Computed values

Sn2Cd2SeTe3 [Cmmm]
functional: DFT (PBEsol)
volume of the conventional unit cell: 443.7 Å³
number of formula units Z: 2
volume per atom: 27.73 Å³

Co [Fm-3m]
functional: r2SCAN meta-GGA
volume of the conventional unit cell (4 atoms): 43.30 Å³

dinickel orthosilicate spinel
functional: DFT-LDA
volume of the conventional unit cell: 497.3 Å³
number of formula units Z: 8
volume per atom: 8.880 Å³

Ti4Nb9 [I4/m, No. 87]
functional: DFT (PBEsol)
unit cell volume (26 atoms): 447.7 Å³

phosphorus(V) sulfide [R3c, No. 161]
functional: r²SCAN+rVV10
conventional cell volume (hexagonal axes, Z = 6): 2287 Å³

MgZn3O4 [R3m, No. 160]
functional: r²SCAN+rVV10
unit cell volume (hexagonal axes): 281.5 Å³
number of formula units Z: 3

La3In5O12 [Pm, No. 6]
functional: r²SCANh
unit cell volume (20 atoms): 272.6 Å³

copper indium oxide [I-42d, No. 122]
functional: DFT (PBE)
volume of the conventional unit cell (16 atoms): 229.4 Å³

Ag2NiAu [P4/mmm]
functional: HISS+SOC
cell volume V: 62.50 Å³
number of atoms in the cell: 4

TiAs [Fm-3m]
functional: DFT-LDA
unit cell volume: 131.0 Å³
number of formula units Z: 4
volume per atom: 16.37 Å³

chalcopyrite manganese germanium diarsenide
functional: SCAN
volume of the conventional unit cell: 372.0 Å³
number of formula units Z: 4

ReSiP [P3m1]
functional: r²SCANh
volume of the conventional unit cell: 47.76 Å³
number of formula units Z: 1
volume per atom: 15.92 Å³

Ta5Cr [C2/m, No. 12]
functional: PET-OMat-S (machine-learned potential)
cell volume V (Z = 2): 206.6 Å³
volume per atom: 17.22 Å³

silver gallate [P4/mmm, No. 123]
functional: optB86b-vdW+U
cell volume (Z = 1): 51.29 Å³

Si5GeN8 [I-4]
functional: PET-OMAD-S+D3(BJ) (machine-learned potential)
unit cell volume (28 atoms): 272.9 Å³

TiNbRu2 [P4/mmm, No. 123]
functional: DFT (PBEsol)
unit cell volume (4 atoms): 59.23 Å³

La6GeTe3S2 [C2/m, No. 12]
functional: DFT (PBEsol)
cell volume V: 703.5 Å³
number of formula units Z: 2

ScPt2Ga [P6_3/mmc, No. 194]
functional: PET-OMat-S (machine-learned potential)
volume of the unit cell: 140.1 Å³
number of formula units Z: 2

NaBi2InO6 [R3, No. 146]
functional: r2SCAN meta-GGA
volume of the conventional unit cell (hexagonal axes): 823.8 Å³
number of formula units Z: 6
volume per atom: 13.73 Å³

Ag2AuSn [Pmm2, No. 25]
functional: RPBE
conventional cell volume: 164.4 Å³
number of formula units Z: 2
volume per atom: 20.55 Å³

Li4PH [I4_1/a, No. 88]
functional: vdW-DF2
conventional cell volume: 351.2 Å³
number of atoms in the cell: 24
volume per atom: 14.63 Å³

LiMoN2 [R3m, No. 160]
functional: r2SCAN meta-GGA
volume of the unit cell (hexagonal axes, Z = 3): 115.4 Å³
volume per atom: 9.620 Å³

Zr3Cr2Cu [Cmmm, No. 65]
functional: DFT (PBEsol)
unit cell volume: 198.8 Å³
number of formula units Z: 2
volume per atom: 16.56 Å³

InGaSeTe [Cm]
functional: rev-vdW-DF2
unit cell volume: 222.1 Å³
number of formula units Z: 2

LiMg6Zn3Be3ScS14 [Pm]
functional: r2SCAN meta-GGA
unit cell volume: 489.7 Å³
number of formula units Z: 1
volume per atom: 17.49 Å³

HfNbWC2 [R3m, No. 160]
functional: r2SCAN meta-GGA
cell volume V (hexagonal axes, Z = 3): 194.8 Å³

ZrMoC2 [R3m, No. 160]
functional: r2SCAN meta-GGA
unit cell volume (hexagonal axes, Z = 3): 140.0 Å³
volume per atom: 11.67 Å³

Ag2Ga2S3Te [P1, No. 1]
functional: DFT (PBE)
unit cell volume: 193.8 Å³
number of formula units Z: 1
volume per atom: 24.23 Å³

BaSr3Bi2O [I4mm]
functional: r²SCAN+rVV10
conventional cell volume: 456.5 Å³
number of formula units Z: 2
volume per atom: 32.61 Å³

Hg16Cd16O31Se [Cm]
functional: r²SCANh
unit cell volume (128 atoms): 2099 Å³

BaBe2ZnB2O6F2 [P-3, No. 147]
functional: PET-OMat-S (machine-learned potential)
conventional cell volume: 148.5 Å³
number of formula units Z: 1

Ag2ZrTe3 [C2/m]
functional: r2SCAN meta-GGA
volume of the unit cell: 686.9 Å³
number of formula units Z: 4